First-principles data

At the the study of a defect (r2SCAN, against HSE06's band edges, with one trapped carrier's self-interaction removed) level, La on Sr's site in CsSrH3 (space group Pm-3m) shows an E_f(defect) at EF = (EV + EC)/2 for the most favorable chemical potentials of -0.14 eV.